Within r²SCAN+rVV10, Rb₂SiTe₃ (space group C2/m) is found to have a unit cell volume of 964.8 Å³ and a number of formula units Z of 4.